Calculations on V4ZnSi3 (space group P-6c2, no. 188) with r²SCAN yield a unit-cell volume (16 atoms) of 214.7 Å³.

With SevenNet-l3i5 (machine-learned potential), we obtain for Hf3Zr2B4N (space group R3m) a unit-cell volume (hexagonal axes, Z = 3) of 415.3 Å³.

Calculations on PtCu4 (space group R-3m, no. 166) with GGA-PBEsol yield a unit-cell volume (hexagonal axes) of 184.4 Å³ and a number of formula units Z of 3.

With r²SCAN+D3, we obtain for bismuth copper oxyselenide (BiCuOSe) (space group P4/nmm, no. 129) a unit-cell volume of 135.8 Å³ and a number of atoms in the cell of 8.

With r²SCAN, we obtain for HfAuAl (space group Pnma, no. 62) a unit-cell volume (Z = 4) of 215.6 Å³.

With r²SCAN, we obtain for Ag3Cu4Al3 (space group P3m1, no. 156) a unit-cell volume (10 atoms) of 144.1 Å³.

Calculations on Sr2HfS4 (space group Pbam) with PET-OMAD-S (machine-learned potential) yield a unit-cell volume of 337.0 Å³ and a number of formula units Z of 2.

Calculations on stannous oxide (SnO) (space group Pmn2_1, no. 31) with MACE-MPA-0+D3(BJ) (machine-learned potential) yield a unit-cell volume (4 atoms) of 75.78 Å³.